a cobalt monosilicide contact to diamond(111) was studied in r2SCAN meta-GGA, where its energy per unit interface area equals 3.46 J/m2. a HfMo2 contact to boron phosphide (110) was studied in r2SCAN meta-GGA, where its energy per unit interface area equals 0.93 J/m2. Within r2SCAN meta-GGA, a scandium monogermanide contact to H-terminated diamond(110) is found to have an energy per unit interface area of 0.15 J/m2. a titanium monoselenide contact to aluminum nitride (0001) was studied in r2SCAN meta-GGA, where its energy per unit interface area equals 1.61 J/m2. Within r2SCAN meta-GGA, ZrSi2 on Si(001), with segregated H is found to have an energy per unit interface area of 1.00 J/m2. an Ir2Si contact to silicon(111), with segregated Ga was studied in r2SCAN meta-GGA, where its energy per unit interface area equals -0.18 J/m2. Within r2SCAN meta-GGA, an α-FeSi2 contact to SiGe(001) is found to have an energy per unit interface area of 1.49 J/m2. a cobalt disilicide contact to c-BN(001) was studied in r2SCAN meta-GGA, where its energy per unit interface area equals 3.26 J/m2. a molybdenum contact to cadmium selenide (10-10) was studied in r2SCAN meta-GGA, where its energy per unit interface area equals 1.16 J/m2. a beryllium contact to gallium antimonide (110) was studied in r2SCAN meta-GGA, where its energy per unit interface area equals 1.65 J/m2. Within r2SCAN meta-GGA, an YAu contact to H-terminated diamond(110) is found to have an energy per unit interface area of 0.18 J/m2. K on In2AsP(110) was studied in r2SCAN meta-GGA, where its energy per unit interface area equals -0.455 J/m2. Within r2SCAN meta-GGA, a tungsten disilicide contact to 4H-SiC(0001) is found to have an energy per unit interface area of 2.44 J/m2. Ca on In2AsP(001) was studied in r2SCAN meta-GGA, where its energy per unit interface area equals -3.73 J/m2. a nickel germanide contact to cadmium sulfide (000-1) was studied in r2SCAN meta-GGA, where its energy per unit interface area equals 0.92 J/m2. Within r2SCAN meta-GGA, a TiNi3 contact to In2AsP(110) is found to have an energy per unit interface area of 1.06 J/m2. Pd2B on GaN(000-1) was studied in r2SCAN meta-GGA, where its energy per unit interface area equals 1.20 J/m2. Within r2SCAN meta-GGA, a Ti5Ge3 contact to AlGaN2(0001) is found to have an energy per unit interface area of 0.07 J/m2. Os on InAlP2(001) was studied in r2SCAN meta-GGA, where its energy per unit interface area equals 1.56 J/m2. an IrGe contact to indium phosphide (110) was studied in r2SCAN meta-GGA, where its energy per unit interface area equals 0.826 J/m2. RhGa on AlN(0001) was studied in r2SCAN meta-GGA, where its energy per unit interface area equals 2.33 J/m2. an yttrium dicarbide contact to gallium nitride (10-10) was studied in r2SCAN meta-GGA, where its energy per unit interface area equals 0.59 J/m2. a dinickel silicide contact to germanium(001) was studied in r2SCAN meta-GGA, where its energy per unit interface area equals 1.30 J/m2. Within r2SCAN meta-GGA, a cobalt aluminide contact to zinc oxide (10-10) is found to have an energy per unit interface area of -0.57 J/m2. a titanium disilicide contact to silicon(001), with segregated In was studied in r2SCAN meta-GGA, where its energy per unit interface area equals 1.56 J/m2. Ti3Ir on GaSb(001) was studied in r2SCAN meta-GGA, where its energy per unit interface area equals 0.37 J/m2. a ScIn3 contact to Ga2AsP(110) was studied in r2SCAN meta-GGA, where its energy per unit interface area equals 0.55 J/m2. VRh on diamond(110) was studied in r2SCAN meta-GGA, where its energy per unit interface area equals 3.07 J/m2. an yttrium monosilicide contact to silicon(001) was studied in r2SCAN meta-GGA, where its energy per unit interface area equals 0.922 J/m2. a tantalum disilicide contact to silicon(001), with segregated Se was studied in r2SCAN meta-GGA, where its energy per unit interface area equals 1.52 J/m2. a ZrRh3 contact to SiGe(001) was studied in r2SCAN meta-GGA, where its energy per unit interface area equals -0.48 J/m2. Within r2SCAN meta-GGA, a ScRh3 contact to 4H-SiC(000-1) is found to have an energy per unit interface area of 0.60 J/m2.